DFT results

MnPd2O6 (space group P-31m), temp. 600 K by r2SCAN+rVV10 -> cubic forces at classical thermal displacements percent of harmonic 18, four phonon percent of heat carrying phonons scattering 7, tunnelling percent of conductivity 1
LaAlO3 (space group Imma), at 300 K by DFT-r2SCAN -> cubic forces at classical thermal displacements percent of harmonic 11, four phonon percent of heat carrying phonons scattering 10, tunnelling percent of conductivity 8
orthorhombic SrRuO3, temp. 300 K by DFT-r2SCAN -> cubic forces at classical thermal displacements percent of harmonic 17, four phonon percent of heat carrying phonons scattering 12, tunnelling percent of conductivity 10
CdGaON (space group Pca2_1), temp. 600 K by DFT-r2SCAN -> cubic forces at classical thermal displacements percent of harmonic 25, four phonon percent of heat carrying phonons scattering 15, tunnelling percent of conductivity 4
La2YScSe6 (space group P21/c), at 600 K by r2SCAN+rVV10 -> cubic forces at classical thermal displacements percent of harmonic 26, four phonon percent of heat carrying phonons scattering 22, tunnelling percent of conductivity 38
α-MoGe2, temp. 300 K by DFT-r2SCAN -> cubic forces at classical thermal displacements percent of harmonic 12, four phonon percent of heat carrying phonons scattering 4, tunnelling percent of conductivity 1
YGaO3 (space group C2/c), temp. 300 K by DFT-r2SCAN -> cubic forces at classical thermal displacements percent of harmonic 16, four phonon percent of heat carrying phonons scattering 6, tunnelling percent of conductivity 7
CsICl2 (space group R-3m), temp. 300 K by r2SCAN+rVV10 -> cubic forces at classical thermal displacements percent of harmonic 26, four phonon percent of heat carrying phonons scattering 29, tunnelling percent of conductivity 13
Na2ZnPt2O6 (space group C2/m), at 600 K by DFT-r2SCAN -> cubic forces at classical thermal displacements percent of harmonic 20, four phonon percent of heat carrying phonons scattering 15, tunnelling percent of conductivity 11
Ca2CrN3 (space group P-1), temp. 600 K by DFT-r2SCAN -> cubic forces at classical thermal displacements percent of harmonic 20, four phonon percent of heat carrying phonons scattering 12, tunnelling percent of conductivity 17
h-TbInO3, temp. 600 K by DFT-r2SCAN -> cubic forces at classical thermal displacements percent of harmonic 24, four phonon percent of heat carrying phonons scattering 7, tunnelling percent of conductivity 10
Sc2Se3 (space group Immm), at 600 K by DFT-r2SCAN -> cubic forces at classical thermal displacements percent of harmonic 26, four phonon percent of heat carrying phonons scattering 16, tunnelling percent of conductivity 6
V2SiO4 (space group Fd-3m), temp. 300 K by r2SCAN+U -> cubic forces at classical thermal displacements percent of harmonic 15, four phonon percent of heat carrying phonons scattering 4, tunnelling percent of conductivity 1
tetragonal LaOCl (space group P4/nmm), at 300 K by DFT-r2SCAN -> cubic forces at classical thermal displacements percent of harmonic 13, four phonon percent of heat carrying phonons scattering 9, tunnelling percent of conductivity 3
LiAlP2S6 (space group C2/c), at 300 K by r2SCAN+rVV10 -> cubic forces at classical thermal displacements percent of harmonic 16, four phonon percent of heat carrying phonons scattering 7, tunnelling percent of conductivity 7
Cu3NbSe2S2 (space group Cmm2), temp. 300 K by DFT-r2SCAN -> cubic forces at classical thermal displacements percent of harmonic 19, four phonon percent of heat carrying phonons scattering 11, tunnelling percent of conductivity 1